Simulation summary

Task: estimate the r²SCAN + spin-orbit coupling result for electrons in Na5Hf2F13 (C2/m).
Answer: Seebeck coefficient at 600 K (doping 1e+18 per cm³) -591 μV/K, Seebeck coefficient at 600 K (doping 1e+19 per cm³) -396 μV/K, Seebeck coefficient at 600 K (doping 1e+20 per cm³) -224 μV/K and Seebeck coefficient at 600 K (doping 1e+21 per cm³) -126 μV/K

Task: estimate the HSE06 + spin-orbit coupling result for n-type carriers in Bi₂Se₂S (R3m, no. 160).
Answer: Seebeck coefficient at 600 K (doping 1e+18 per cm³) -320 μV/K, Seebeck coefficient at 600 K (doping 1e+19 per cm³) -206 μV/K and Seebeck coefficient at 600 K (doping 1e+20 per cm³) -83 μV/K

Q: What does r²SCAN + spin-orbit coupling give for holes in α-MoGe₂ (remark: The undoped crystal's own electrons and holes change the coefficient by 10 μV/K or more up to 10²¹ per cm³ at 300 K, up to 10²¹ at 600 K and up to 10²¹ at 900 K, and the second set's often at heavier doping and lower temperature too. Those values, of which some even have their sign reversed, hang on the overlap, and on giving electrons and holes the same relaxation time)?
A: The Seebeck coefficient at 600 K (doping 1e+18 per cm³) is 1 μV/K, the Seebeck coefficient at 600 K (doping 1e+20 per cm³) is 6 μV/K and the Seebeck coefficient at 600 K (doping 1e+21 per cm³) is 33 μV/K.

Task: estimate the HSE06 + spin-orbit coupling result for electrons in InAlO3 (P63/mmc).
Answer: Seebeck coefficient at 600 K (doping 1e+18 per cm³) -427 μV/K, Seebeck coefficient at 600 K (doping 1e+19 per cm³) -234 μV/K and Seebeck coefficient at 600 K (doping 1e+20 per cm³) -85 μV/K

Q: What does HSE06 + spin-orbit coupling give for n-type carriers in Mg₂CdZn₂Se₅ (Imm2, no. 44)?
A: The Seebeck coefficient at 600 K (doping 1e+18 per cm³) is -354 μV/K, the Seebeck coefficient at 600 K (doping 1e+19 per cm³) is -170 μV/K and the Seebeck coefficient at 600 K (doping 1e+20 per cm³) is -52 μV/K.

Task: estimate the HSE06 + spin-orbit coupling result for holes in Y₂ScAlO₆ (P2₁/c, no. 14).
Answer: Seebeck coefficient at 600 K (doping 1e+18 per cm³) 725 μV/K, Seebeck coefficient at 600 K (doping 1e+19 per cm³) 528 μV/K, Seebeck coefficient at 600 K (doping 1e+20 per cm³) 335 μV/K and Seebeck coefficient at 600 K (doping 1e+21 per cm³) 172 μV/K

Q: What does HSE06 + spin-orbit coupling give for n-type carriers in YAg₃Te₃ (R3̄, no. 148)?
A: The Seebeck coefficient at 600 K (doping 1e+18 per cm³) is -651 μV/K, the Seebeck coefficient at 600 K (doping 1e+19 per cm³) is -455 μV/K, the Seebeck coefficient at 600 K (doping 1e+20 per cm³) is -274 μV/K and the Seebeck coefficient at 600 K (doping 1e+21 per cm³) is -114 μV/K.

Task: estimate the HSE06 + spin-orbit coupling result for electrons in YInO3 (R-3c).
Answer: Seebeck coefficient at 600 K (doping 1e+18 per cm³) -472 μV/K, Seebeck coefficient at 600 K (doping 1e+19 per cm³) -277 μV/K and Seebeck coefficient at 600 K (doping 1e+20 per cm³) -109 μV/K

Q: What does HSE06 + spin-orbit coupling give for electrons in KSb(PO4)2 (R-3)?
A: The Seebeck coefficient at 600 K (doping 1e+18 per cm³) is -580 μV/K, the Seebeck coefficient at 600 K (doping 1e+19 per cm³) is -383 μV/K, the Seebeck coefficient at 600 K (doping 1e+20 per cm³) is -195 μV/K and the Seebeck coefficient at 600 K (doping 1e+21 per cm³) is -47 μV/K.

Q: What does HSE06 + spin-orbit coupling give for holes in AgZnPS₄ (Pna2₁, no. 33)?
A: The Seebeck coefficient at 600 K (doping 1e+18 per cm³) is 655 μV/K, the Seebeck coefficient at 600 K (doping 1e+19 per cm³) is 458 μV/K, the Seebeck coefficient at 600 K (doping 1e+20 per cm³) is 270 μV/K and the Seebeck coefficient at 600 K (doping 1e+21 per cm³) is 118 μV/K.

Task: estimate the HSE06 + spin-orbit coupling result for n-type carriers in MnAlSi (I4mm, no. 107).
Answer: Seebeck coefficient at 600 K (doping 1e+18 per cm³) -731 μV/K, Seebeck coefficient at 600 K (doping 1e+19 per cm³) -533 μV/K, Seebeck coefficient at 600 K (doping 1e+20 per cm³) -339 μV/K and Seebeck coefficient at 600 K (doping 1e+21 per cm³) -166 μV/K

Q: What does r²SCAN + spin-orbit coupling give for holes in Cu₃TaTe₃Se (R3m, no. 160) (remark: The undoped crystal's own electrons and holes change the coefficient by 10 μV/K or more up to 10¹⁸ per cm³ at 900 K, and the second set's often at heavier doping and lower temperature too. Those values hang on the gap, and on giving electrons and holes the same relaxation time. r2SCAN usually makes a gap too narrow. HSE06 gives these bands a gap of 1.60 eV)?
A: The Seebeck coefficient at 600 K (doping 1e+18 per cm³) is 500 μV/K, the Seebeck coefficient at 600 K (doping 1e+19 per cm³) is 307 μV/K, the Seebeck coefficient at 600 K (doping 1e+20 per cm³) is 154 μV/K and the Seebeck coefficient at 600 K (doping 1e+21 per cm³) is 95 μV/K.

Q: What does HSE06 + spin-orbit coupling give for holes in InAlTe₂ (I4/mcm, no. 140)?
A: The Seebeck coefficient at 600 K (doping 1e+18 per cm³) is 87 μV/K, the Seebeck coefficient at 600 K (doping 1e+19 per cm³) is 231 μV/K and the Seebeck coefficient at 600 K (doping 1e+20 per cm³) is 140 μV/K.

Task: estimate the r²SCAN + spin-orbit coupling result for n-type carriers in Sb₂SeS₂ (C2/m, no. 12) (remark: The undoped crystal's own electrons and holes change the coefficient by 10 μV/K or more up to 10¹⁸ per cm³ at 900 K, and the second set's often at heavier doping and lower temperature too. Those values hang on the gap, and on giving electrons and holes the same relaxation time. r2SCAN usually makes a gap too narrow. HSE06 gives these bands a gap of 1.36 eV).
Answer: Seebeck coefficient at 600 K (doping 1e+18 per cm³) -582 μV/K, Seebeck coefficient at 600 K (doping 1e+19 per cm³) -384 μV/K, Seebeck coefficient at 600 K (doping 1e+20 per cm³) -196 μV/K and Seebeck coefficient at 600 K (doping 1e+21 per cm³) -41 μV/K

Q: What does r²SCAN + spin-orbit coupling give for holes in Ba2MgGe2O7 (P-421m) (remark: The holes are so heavy that they may hop rather than move in bands, which the calculation assumes)?
A: The Seebeck coefficient at 600 K (doping 1e+18 per cm³) is 842 μV/K, the Seebeck coefficient at 600 K (doping 1e+19 per cm³) is 643 μV/K, the Seebeck coefficient at 600 K (doping 1e+20 per cm³) is 445 μV/K and the Seebeck coefficient at 600 K (doping 1e+21 per cm³) is 246 μV/K.

Q: What does r²SCAN + spin-orbit coupling give for n-type carriers in Ca₃AlAs₃ (Pnma, no. 62)?
A: The Seebeck coefficient at 600 K (doping 1e+18 per cm³) is -504 μV/K, the Seebeck coefficient at 600 K (doping 1e+19 per cm³) is -308 μV/K and the Seebeck coefficient at 600 K (doping 1e+20 per cm³) is -130 μV/K.

Q: What does HSE06 + spin-orbit coupling give for holes in KLaO2 (R-3m)?
A: The Seebeck coefficient at 600 K (doping 1e+18 per cm³) is 817 μV/K, the Seebeck coefficient at 600 K (doping 1e+19 per cm³) is 618 μV/K, the Seebeck coefficient at 600 K (doping 1e+20 per cm³) is 421 μV/K and the Seebeck coefficient at 600 K (doping 1e+21 per cm³) is 231 μV/K.

Task: estimate the r²SCAN + spin-orbit coupling result for holes in Bi3InS6 (R3m) (remark: The undoped crystal's own electrons and holes change the coefficient by 10 μV/K or more up to 10¹⁸ per cm³ at 600 K and up to 10¹⁹ at 900 K, and the second set's often at heavier doping and lower temperature too. Those values, of which some even have their sign reversed, hang on the gap, and on giving electrons and holes the same relaxation time. r2SCAN usually makes a gap too narrow. HSE06 gives these bands a gap of 0.81 eV).
Answer: Seebeck coefficient at 600 K (doping 1e+18 per cm³) 507 μV/K, Seebeck coefficient at 600 K (doping 1e+19 per cm³) 379 μV/K, Seebeck coefficient at 600 K (doping 1e+20 per cm³) 199 μV/K and Seebeck coefficient at 600 K (doping 1e+21 per cm³) 114 μV/K

Task: estimate the r²SCAN + spin-orbit coupling result for holes in SrGe₄O₉ (P321, no. 150) (remark: The holes are so heavy that they may hop rather than move in bands, which the calculation assumes).
Answer: Seebeck coefficient at 600 K (doping 1e+18 per cm³) 830 μV/K, Seebeck coefficient at 600 K (doping 1e+19 per cm³) 631 μV/K, Seebeck coefficient at 600 K (doping 1e+20 per cm³) 433 μV/K and Seebeck coefficient at 600 K (doping 1e+21 per cm³) 231 μV/K

Q: What does HSE06 + spin-orbit coupling give for n-type carriers in Ag₃BO₃ (R3̄c, no. 167)?
A: The Seebeck coefficient at 600 K (doping 1e+18 per cm³) is -515 μV/K, the Seebeck coefficient at 600 K (doping 1e+19 per cm³) is -318 μV/K and the Seebeck coefficient at 600 K (doping 1e+20 per cm³) is -140 μV/K.

Q: What does HSE06 + spin-orbit coupling give for holes in Ag2MgGeSe4 (I-4)?
A: The Seebeck coefficient at 600 K (doping 1e+18 per cm³) is 649 μV/K, the Seebeck coefficient at 600 K (doping 1e+19 per cm³) is 452 μV/K, the Seebeck coefficient at 600 K (doping 1e+20 per cm³) is 268 μV/K and the Seebeck coefficient at 600 K (doping 1e+21 per cm³) is 126 μV/K.

Q: What does HSE06 + spin-orbit coupling give for electrons in Ta2Pt3S8 (Pbam)?
A: The Seebeck coefficient at 600 K (doping 1e+18 per cm³) is -620 μV/K, the Seebeck coefficient at 600 K (doping 1e+19 per cm³) is -422 μV/K, the Seebeck coefficient at 600 K (doping 1e+20 per cm³) is -228 μV/K and the Seebeck coefficient at 600 K (doping 1e+21 per cm³) is -46 μV/K.

Q: What does HSE06 + spin-orbit coupling give for n-type carriers in Mg₃(AsO₄)₂ (P2₁/c, no. 14)?
A: The Seebeck coefficient at 600 K (doping 1e+18 per cm³) is -482 μV/K, the Seebeck coefficient at 600 K (doping 1e+19 per cm³) is -286 μV/K and the Seebeck coefficient at 600 K (doping 1e+20 per cm³) is -115 μV/K.

Q: What does r²SCAN + spin-orbit coupling give for holes in Mg₅SeS₄ (I4/mmm, no. 139)?
A: The Seebeck coefficient at 600 K (doping 1e+18 per cm³) is 705 μV/K, the Seebeck coefficient at 600 K (doping 1e+19 per cm³) is 507 μV/K, the Seebeck coefficient at 600 K (doping 1e+20 per cm³) is 313 μV/K and the Seebeck coefficient at 600 K (doping 1e+21 per cm³) is 147 μV/K.

Task: estimate the HSE06 + spin-orbit coupling result for n-type carriers in delafossite AgScO₂ (R3̄m, no. 166).
Answer: Seebeck coefficient at 600 K (doping 1e+18 per cm³) -554 μV/K, Seebeck coefficient at 600 K (doping 1e+19 per cm³) -358 μV/K, Seebeck coefficient at 600 K (doping 1e+20 per cm³) -174 μV/K and Seebeck coefficient at 600 K (doping 1e+21 per cm³) -77 μV/K

Q: What does r²SCAN+U + spin-orbit coupling give for holes in YCoO₃ (Pnma, no. 62) (remark: The holes are so heavy that they may hop rather than move in bands, which the calculation assumes)?
A: The Seebeck coefficient at 600 K (doping 1e+18 per cm³) is 896 μV/K, the Seebeck coefficient at 600 K (doping 1e+19 per cm³) is 698 μV/K, the Seebeck coefficient at 600 K (doping 1e+20 per cm³) is 500 μV/K and the Seebeck coefficient at 600 K (doping 1e+21 per cm³) is 301 μV/K.

Task: estimate the r²SCAN + spin-orbit coupling result for holes in CaYAlO₄ (I4mm, no. 107).
Answer: Seebeck coefficient at 600 K (doping 1e+18 per cm³) 676 μV/K, Seebeck coefficient at 600 K (doping 1e+19 per cm³) 478 μV/K, Seebeck coefficient at 600 K (doping 1e+20 per cm³) 282 μV/K and Seebeck coefficient at 600 K (doping 1e+21 per cm³) 121 μV/K

Q: What does HSE06 + spin-orbit coupling give for n-type carriers in PtIn₆Ge₂O₉ (Fm3̄m, no. 225)?
A: The Seebeck coefficient at 600 K (doping 1e+18 per cm³) is -554 μV/K, the Seebeck coefficient at 600 K (doping 1e+19 per cm³) is -358 μV/K, the Seebeck coefficient at 600 K (doping 1e+20 per cm³) is -173 μV/K and the Seebeck coefficient at 600 K (doping 1e+21 per cm³) is -51 μV/K.

Task: estimate the r²SCAN + spin-orbit coupling result for n-type carriers in MgB₁₂C₂ (C2/c, no. 15).
Answer: Seebeck coefficient at 600 K (doping 1e+18 per cm³) -538 μV/K, Seebeck coefficient at 600 K (doping 1e+19 per cm³) -346 μV/K, Seebeck coefficient at 600 K (doping 1e+20 per cm³) -194 μV/K and Seebeck coefficient at 600 K (doping 1e+21 per cm³) -86 μV/K

Task: estimate the r²SCAN + spin-orbit coupling result for n-type carriers in BaMgSiS₄ (P2₁/m, no. 11).
Answer: Seebeck coefficient at 600 K (doping 1e+18 per cm³) -721 μV/K, Seebeck coefficient at 600 K (doping 1e+19 per cm³) -523 μV/K, Seebeck coefficient at 600 K (doping 1e+20 per cm³) -326 μV/K and Seebeck coefficient at 600 K (doping 1e+21 per cm³) -136 μV/K

Task: estimate the HSE06 + spin-orbit coupling result for holes in leiteite ZnAs₂O₄.
Answer: Seebeck coefficient at 600 K (doping 1e+18 per cm³) 775 μV/K, Seebeck coefficient at 600 K (doping 1e+19 per cm³) 577 μV/K, Seebeck coefficient at 600 K (doping 1e+20 per cm³) 379 μV/K and Seebeck coefficient at 600 K (doping 1e+21 per cm³) 186 μV/K

Q: What does HSE06 + spin-orbit coupling give for holes in anti-Ruddlesden-Popper Sr₄Sb₂O (I4/mmm, no. 139)?
A: The Seebeck coefficient at 600 K (doping 1e+18 per cm³) is 544 μV/K, the Seebeck coefficient at 600 K (doping 1e+19 per cm³) is 349 μV/K, the Seebeck coefficient at 600 K (doping 1e+20 per cm³) is 169 μV/K and the Seebeck coefficient at 600 K (doping 1e+21 per cm³) is 43 μV/K.